Cu3VSe4 (copper vanadium selenide) in P-43m, cubic / r2SCAN / electric field gradient Vzz at Cu -1.55 ×10²¹ V/m² / Cu quadrupolar asymmetry parameter ηQ 0.00 / abs(CQ) for Cu 8.26 MHz / position of the highest-frequency peak in the copper NQR spectrum 4.13 MHz / electric field gradient Vzz at V 0.00 ×10²¹ V/m² / electric field gradient Vzz at Se -3.27 ×10²¹ V/m²
S1 Sb2 Se1 Te1 in C2/m, monoclinic / rev-vdW-DF2 / theoretical density 5.719 g/cm3 / average nearest-neighbour interatomic distance 2.852 Å / cell parameter a 19.52 Å / unit-cell edge length b 4.096 Å / c lattice constant 7.074 Å / β (conventional cell) 98.21 °